[r2SCAN+rVV10] Rb2AgPS4 (P-1): nearest neighbours (P–S) = 2.03 Å, nearest neighbours (Ag–S) = 2.46 Å, nearest neighbours (Rb–S) = 3.25 Å
[r2SCAN+rVV10] tetragonal La2MgSb4 (#115): mean interband ε2 from 800 to 2500 nm = 10
[MACE-MPA-0 (machine-learned potential)] orthorhombic Mn3FeNi2Ge2 (#69): volume = 12.4 Å³ per atom
[r2SCAN and r2SCAN+rVV10] portlandite (calcium hydroxide): highest polar longitudinal frequency = 3803 cm-1
[r2SCAN] monoclinic La4Ni2InGe4 (#12) (remark: metallic, and in good metals electrons carry most of the heat): bulk over shear modulus = 1.88, longitudinal sound speed = 4.31 km/s, transverse sound speed = 2.40 km/s, mean sound speed = 2.68 km/s, Debye temperature = 281 K, minimum lattice thermal conductivity = 0.63 W/(m K)
[r2SCAN] orthorhombic sodium zinc antimonide (NaZnSb) (#61): net magnetic moment = 0.00 μB per atom
[r2SCAN] orthorhombic BiAlO3 (#26) (remark: signs depend on the cell's orientation): second-harmonic coefficient (d32) = -8.21 pm/V, second-harmonic coefficient (d33) = -5.90 pm/V, second-harmonic coefficient (d31) = 0.00 pm/V
[r2SCAN with HSE06 band edges] monoclinic dibismuth trimolybdenum dodecaoxide (Bi2Mo3O12) (#14), manganese on the molybdenum site (MnMo), 4e Wyckoff site, (x, y, z) = (0.26, 0.13, 0.8): transition level above valence band (0/-1) = 1.56 eV, transition level below conduction band (0/-1) = 2.12 eV, transition level above valence band (-1/-2) = 2.46 eV, transition level below conduction band (-1/-2) = 1.22 eV, transition level above valence band (-2/-3) = 2.62 eV, transition level below conduction band (-2/-3) = 1.06 eV
[r2SCAN] orthorhombic HfCu6Zn5 (#65): electrons per atom (filled shells, Hf 5d) = 3.8, band centre from the Fermi level (filled shells, Hf 5d) = -2.78 eV, electrons per atom (filled shells, Cu 3d) = 9.8, band centre from the Fermi level (filled shells, Cu 3d) = -3.62 eV, electrons per atom (filled shells, Zn 3d) = 10, band centre from the Fermi level (filled shells, Zn 3d) = -7.79 eV
[r2SCAN] Ni14PtCu (Amm2): volume = 11.0 Å³ per atom
[PBEsol] orthorhombic CrFePd8Au2 (#69) (remark: not the ground state): volume = 14.6 Å³ per atom
[r2SCAN] cubic ZrIn6 (#225), silver on the indium site (AgIn), site fraction 1/24: density of states within about 0.4 eV of the Fermi level = 0.482 states/eV per atom